r2SCAN meta-GGA predicts that hexagonal LaY2Si6 (space group P6/mmm) (remark: elastically unstable) has an elastic constant C11 of 109 GPa, an elastic constant C12 of 111 GPa, an elastic constant C13 of 53.8 GPa, an elastic constant C33 of 128 GPa and an elastic constant C44 of 59.4 GPa.